We ran r²SCAN on tetragonal YInAs$_2$O$_8$ in I$\bar{4}$m2 (evaluated at temperature T = 300 K) and found that its lattice thermal conductivity within one 100 nm grain (a) is 3.8 W/(m K), its lattice thermal conductivity within one 100 nm grain (b) is 3.8 W/(m K) and its lattice thermal conductivity within one 100 nm grain (c) is 5.0 W/(m K).

We ran r²SCAN on rhombohedral AlGa$_2$Pd$_4$Mg in R$\bar{3}$m and found that its wavelength (dip in reflectance) is 470 nm and its reflectance (dip in reflectance) is 21 %.

We ran r²SCAN on monoclinic Hg$_2$SrO$_2$Cl$_2$ in P2$_1$/c and found that its energy above hull is 0.0 meV/atom, its cohesive energy is 3.06 eV/atom, its density is 6.80 g/cm³ and its formation energy with spin-orbit coupling is -1.494 eV/atom.

When orthorhombic HgAg$_2$GeO$_4$ in Aem2 is calculated with GGA-PBEsol, the volume is 14.9 Å³ per atom.

We ran r²SCAN on the (11$\bar{1}$) facet of monoclinic Cr$_{12}$Ba$_{17}$NaS$_{36}$ in C2 and found that its surface energy is 0.61 J/m².

When InIr3Te2S3 in P212121 is calculated with r2SCAN+rVV10, the density is 10.36 g/cm³, the energy above competing phases is 72 meV/atom and the cohesive energy is 4.81 eV/atom.

When monoclinic SnAg$_5$Se$_5$ in C2/m is calculated with r²SCAN, the calculated band gap with spin-orbit coupling is 0.00 eV.

We ran HSE on cubic FeCu$_5$O$_8$ in F$\bar{4}$3m and found that its calculated band gap is 0.67 eV.

When tetragonal AuCu$_2$PS$_4$ in I$\bar{4}$2m is calculated with r²SCAN, the electrons per atom (filled shells, Cu 3d) is 9.8, the band centre from the valence band top (filled shells, Cu 3d) is -2.02 eV, the electrons per atom (filled shells, Au 5d) is 9.7, the band centre from the valence band top (filled shells, Au 5d) is -3.55 eV, the electrons per atom (filled shells, P 3p) is 2.8 and the electrons per atom (filled shells, S 3p) is 4.6.

We ran r²SCAN on tetragonal Au$_3$Cu$_4$Ni in I4/mmm and found that its interband ε2 (0.5 eV) is 26, its interband ε2 (0.75 eV) is 42, its interband ε2 (1 eV) is 46, its interband ε2 (1.25 eV) is 36, its interband ε2 (1.5 eV) is 22 and its interband ε2 (2 eV) is 14.

When trigonal CdMg$_4$S$_5$ in P3m1 is calculated with r²SCAN, the mean electron mass is 0.40 electron masses.

When the (011) surface of SrCaCu4 in Imm2 is calculated with r²SCAN, the surface energy is 0.63 J/m².